First-principles data

We ran r²SCAN+rVV10 on CuAsTeSe (Pnma, #62) and found that its heat of formation is -0.08 eV/atom.
We ran DFT (r2SCAN) on NpTa2N5 (Cmcm) and found that its heat of formation is -1.27 eV/atom.
We ran hybrid DFT (HSE06) on ScHfP (P4/nmm) (remark: doubtful: it includes the strain energy of another functional's geometry) and found that its heat of formation is -1.04 eV/atom.
We ran DFT (r2SCAN) on Y₃In₂Al₄ (C2/m, #12) and found that its heat of formation is -0.53 eV/atom.
When Fr₂RbCmF₆ (Fm3̄m, #225) is calculated with DFT (r2SCAN), the heat of formation is -3.41 eV/atom.
We ran r²SCAN+rVV10 on Mg2Al2S5 (P-3m1) and found that its heat of formation is -1.45 eV/atom.
When a random alloy of Zn0.5Mg1.5PN3 (Cmc21) is calculated with DFT (r2SCAN), the heat of formation is -0.98 eV/atom.
When PuSeBr (Pmmn) is calculated with r²SCAN+rVV10, the heat of formation is -1.88 eV/atom.
When RbGdHgS₃ (Cmcm, #63) is calculated with r²SCAN+rVV10, the heat of formation is -1.48 eV/atom.
When Zn4Ta2O9 (P-3c1) is calculated with DFT (r2SCAN), the heat of formation is -2.30 eV/atom.
When HfZrO4 (Cmmm) is calculated with MS2 (remark: doubtful: it includes the strain energy of another functional's geometry), the heat of formation is -3.49 eV/atom.
We ran hybrid DFT (HSE06) on TaMoGe₂Si₂ (Amm2, #38) and found that its heat of formation is -0.30 eV/atom.